First-principles data

Compound & Symmetry & System & Theory & Work function [eV] \\
\hline
CaCuGeSi2Sr & Fmmm, No. 69 & (010) surface, terminated by Sr0.5Ca (out of SrCa), with CuGeSi2 beneath & DFT (r2SCAN) & 2.89 \\